Computed values

At the r2SCAN meta-GGA level, ordered Ba0.125Sr0.875TiO3 (Pm-3m) shows a B0 of 188 GPa.
According to r²SCAN+rVV10, C9H14AgN5S3 (P6_3/m) has a B0 of 25 GPa.
According to PET-OMat-S (machine-learned potential), La5TiSe4 (I4/m) has a B0 of 54 GPa.
At the r2SCAN meta-GGA level, Ti4In2BN (P-3m1) shows a B0 of 129 GPa.
According to r²SCAN+rVV10, C26H32N4O8Zn (P-1) has a B0 of 19 GPa.
At the r2SCAN meta-GGA level, ZrTa3Ni2 (Fmm2) shows a B0 of 201 GPa.
According to r2SCAN meta-GGA, Dy3S2 (R-3m) has a B0 of 80 GPa.
According to r2SCAN meta-GGA, TiV2Mn (Fm-3m) (remark: doubtful: a missing or small moment may come from starting with too little spin, or none) has a B0 of 193 GPa.
At the r2SCAN meta-GGA level, Sr2AgAu (P2_1/m) shows a B0 of 36 GPa.
According to r2SCAN meta-GGA, ScPt (Cmcm) has a B0 of 129 GPa.
At the r2SCAN meta-GGA level, GeSi2O6 (C2) shows a B0 of 40 GPa.
According to DFT (PBEsol), Sc3ZnAlIn (I4/mmm) has a B0 of 80 GPa.
According to r²SCAN+rVV10, Ca2CdSe3 (Cc) has a B0 of 41 GPa.
At the r2SCAN meta-GGA level, Co8Ge (I4/mmm) shows a B0 of 191 GPa.
At the r²SCAN+rVV10 level, PtS (P4_2/m) shows a B0 of 166 GPa.
According to r2SCAN meta-GGA, CaCuZn2 (Cmcm) has a B0 of 48 GPa.